{"compound": "Mn5Fe", "space_group": "Cmmm", "method": "SevenNet-0 (machine-learned potential)", "unit cell volume (12 atoms) [Å³]": 129.4}
{"compound": "γ-Nb4N3", "method": "GGA-PBEsol", "unit cell volume [Å³]": 163.0, "number of formula units Z": 2}
{"compound": "Cd3Zn2SeTe4", "space_group": "F222", "method": "GGA-PBE", "remark": "doubtful: it relaxed to a cell whose proportions differ from the given one's by over 8%", "unit cell volume [Å³]": 1287, "number of formula units Z": 4}
{"compound": "CdMgO2", "space_group": "R-3m", "method": "GGA-PBEsol", "unit cell volume (hexagonal axes) [Å³]": 134.3, "number of formula units Z": 3}